First-principles data

C4S6 [P2_1/c], -2% (010) biaxial strain by rVV10 → hole mass (harmonic mean over directions) 1.748 m_e, energy relative to the unstrained cell 0.623 meV/atom, mean in-plane stress, positive in tension -0.271 GPa
Bi2Sb2Se3Te3 [R-3m], R-3m atomic arrangement with 20% mixed pairs by r2SCAN+D3(BJ) (remark: doubtful: the gap is so narrow that the bands may be inverted) → hole mass (harmonic mean over directions) 0.257 m_e
AsB6P5 [Cm], [001], [010] shear strain component = +3.38% by DFT-r2SCAN → hole mass (harmonic mean over directions) 0.263 m_e, energy relative to the unstrained cell 7.374 meV/atom, shear stress 5.840 GPa
CaO4Sr [P2/c] by MS2 → hole mass (harmonic mean over directions) 1.567 m_e
silver hydrogen difluoride [P6_3/mmc] by DFT-r2SCAN (remark: doubtful) → hole mass (harmonic mean over directions) 5.913 m_e
LiInTe2 [P-3m1] by GAM (remark: doubtful: the gap is so narrow that the bands may be inverted) → hole mass (harmonic mean over directions) 0.411 m_e
ILi6O5P [F-43m] by DFT-r2SCAN (remark: doubtful) → hole mass (harmonic mean over directions) 3.492 m_e
Ag2SnFCl5 [I4mm] by DFT-PBEsol (remark: doubtful) → hole mass (harmonic mean over directions) 0.531 m_e
SnGeO3 [P21/m] by rev-vdW-DF2 (remark: doubtful: it relaxed to a cell whose proportions differ from the given one's by over 8%) → hole mass (harmonic mean over directions) 1.105 m_e
C14H12Br4 [P-1], under an applied pressure of 1 GPa by r2SCAN+D3(BJ) → hole mass (harmonic mean over directions) 1.453 m_e
LaYAg2Te4 [P21] by DFT (LDA) → hole mass (harmonic mean over directions) 0.329 m_e
CsRbGeBr2Cl2 [I4mm] by HISS → hole mass (harmonic mean over directions) 0.182 m_e, highest zone-centre vibration of the computed cell 217.6 cm⁻¹
Al4PAsSb2 [I-42m] by DFT-PBEsol → hole mass (harmonic mean over directions) 0.225 m_e
Sr2CaSnSe4 [P2/m] by WC → hole mass (harmonic mean over directions) 0.575 m_e
RhTeY [F-43m] by DFT (LDA) → hole mass (harmonic mean over directions) 0.165 m_e, shear modulus (Hill average) 52.33 GPa, Young's modulus (Hill average) 136.8 GPa, elastic constant C11 193.8 GPa, elastic constant C12 80.36 GPa
Al4AsP2Sb [I-4] by DFT-PBEsol → hole mass (harmonic mean over directions) 0.275 m_e, shear modulus (Hill average) 39.12 GPa, Young's modulus (Hill average) 99.64 GPa, elastic constant C11 109.3 GPa, elastic constant C12 55.18 GPa, elastic constant C13 55.87 GPa
TeI4 [I41/amd], -2.4% biaxial strain in the (001) plane by DFT (LDA) (remark: doubtful) → hole mass (harmonic mean over directions) 1.381 m_e
O6PbSn2 [Cm] by N12 → hole mass (harmonic mean over directions) 2.660 m_e, energy of mixing from PbO2 and SnO2 in the C2/m structure 9.834 meV/atom
YGaAlN3 [P63mc] by DFT-PBEsol → hole mass (harmonic mean over directions) 1.176 m_e, shear modulus (Hill average) 37.41 GPa, Young's modulus (Hill average) 103.6 GPa, elastic constant C11 235.9 GPa, elastic constant C12 94.42 GPa
Hg4Se5Sn [I-4] by DFT-r2SCAN → hole mass (harmonic mean over directions) 1.857 m_e
HgKLiTe [F-43m] by DFT-r2SCAN → hole mass (harmonic mean over directions) 0.412 m_e
AgRhS2 [R-3m] by optB88-vdW → hole mass (harmonic mean over directions) 0.962 m_e
Mn4Si7 [P-4c2], +0.8% uniaxial strain along [001] by LAK (remark: doubtful) → hole mass (harmonic mean over directions) 2.475 m_e
BaH6Pd [R-3m] by DFT-r2SCAN → hole mass (harmonic mean over directions) 0.534 m_e
O6SiSnZn2 [R3] by r2SCAN+rVV10 (remark: doubtful) → hole mass (harmonic mean over directions) 2.111 m_e
Cu2GeO2 [C2/c] by WC (remark: doubtful) → hole mass (harmonic mean over directions) 0.907 m_e
BrClCu2I2Na2 [P3m1], 2:2 superlattice by DFT-PBEsol → hole mass (harmonic mean over directions) 0.621 m_e
Hf2N2Se [Immm] by mTASK → hole mass (harmonic mean over directions) 0.512 m_e
Bi4Zr3O12 [I4/mmm] by rev-vdW-DF2 → hole mass (harmonic mean over directions) 1.667 m_e
Al3F4S4Sc [P3m1], fixed Al3GaS4F4 cell by r2SCAN+rVV10 (remark: doubtful) → hole mass (harmonic mean over directions) 2.962 m_e
8H-SiC [P63mc] by mBJ → hole mass (harmonic mean over directions) 0.628 m_e; vs lab value: SiC (4H, P63mc): hole mass 1 m_e (300 K)
Ca2OS [R-3m] by optB88-vdW → hole mass (harmonic mean over directions) 0.610 m_e, shear modulus (Hill average) 51.17 GPa, Young's modulus (Hill average) 126.2 GPa, elastic constant C11 139.7 GPa, elastic constant C12 53.01 GPa